Calculated properties

We ran HSE06 on interstitial chlorine (Cl_i) in a-Al25Hf12.5O62.5 (at.%) (mean over sites) (remark: this method missed its lab check; a learned potential made the glass) and found that its unrelaxed charge transition level from E_VBM, +1 → 0 in the +1 geometry is 5.42 eV, its unrelaxed charge transition level, energy below E_CBM, +1 → 0 in the +1 geometry is 0.31 eV, its unrelaxed charge transition level from E_VBM, 0 → -1 in the 0 geometry is 3.14 eV and its unrelaxed charge transition level, energy below E_CBM, 0 → -1 in the 0 geometry is 2.49 eV.
We ran HSE06 on interstitial C in amorphous Zr2Al2O7 (mean over sites) (remark: this method missed its lab check; a learned potential made the glass) and found that its unrelaxed charge transition level from E_VBM, -2 → -1 in the -2 geometry is 2.09 eV, its unrelaxed charge transition level, energy below E_CBM, -2 → -1 in the -2 geometry is 3.18 eV, its unrelaxed charge transition level from E_VBM, -3 → -2 in the -3 geometry is 2.19 eV, its unrelaxed charge transition level, energy below E_CBM, -3 → -2 in the -3 geometry is 3.08 eV, its unrelaxed charge transition level from E_VBM, -3 → -4 in the -3 geometry is 4.61 eV and its unrelaxed charge transition level, energy below E_CBM, -3 → -4 in the -3 geometry is 0.63 eV.
When substitutional antimony on the aluminum site (Sb_Al) in a-La20Al20O60 (at.%) (mean over sites) is calculated with HSE06 (remark: this method missed its lab check; a learned potential made the glass; only 1 of 6 sites gave a value), the unrelaxed charge transition level from E_VBM, 0 → -1 in the 0 geometry is 5.44 eV and the unrelaxed charge transition level, energy below E_CBM, 0 → -1 in the 0 geometry is -0.24 eV.
We ran HSE06 on substitutional yttrium on the aluminum site (Y_Al) in a-Al25Si12.5O62.5 (at.%) (mean over sites) (remark: this method missed its lab check; a learned potential made the glass; HSE06 spreads holes too much in silica; only 1 of 6 sites gave a value) and found that its unrelaxed charge transition level from E_VBM, 0 → +1 in the 0 geometry is -0.43 eV, its unrelaxed charge transition level, energy below E_CBM, 0 → +1 in the 0 geometry is 6.33 eV, its unrelaxed charge transition level from E_VBM, -1 → 0 in the -1 geometry is 4.60 eV and its unrelaxed charge transition level, energy below E_CBM, -1 → 0 in the -1 geometry is 1.15 eV.